First-principles data

According to HSE06, LiBe₂GaTe₄ in No. 121 has a computed direct gap Eg^dir of 2.88 eV. According to r2SCAN, BaCaMgWN₄ in No. 14 has a computed direct gap Eg^dir of 2.79 eV. According to HSE06, RbCdIrCl₆ in No. 149 has a computed direct gap Eg^dir of 3.88 eV, a computed Eg^SOC of 3.67 eV and a computed smallest direct gap including spin–orbit coupling (SOC) of 3.67 eV. According to HSE06, RbLiMoO4 in Cc has a computed direct gap Eg^dir of 6.16 eV and a computed Eg^SOC of 6.13 eV.